{"compound": "Cu2Au4Ge", "space_group": "Cmmm", "method": "r2SCAN meta-GGA", "absorption cross section per unit volume of a small sphere in water from 400 to 700 nm [μm²/μm³]": 21, "absorption cross section per unit volume of a small sphere in water from 700 to 1350 nm [μm²/μm³]": 3.5}
{"compound": "Sr2UCu2S5", "space_group": "C2/m", "system": "(010) surface, 7.8 Å film", "method": "DFT (PBEsol)", "γ_surf [J m-2]": 0.8}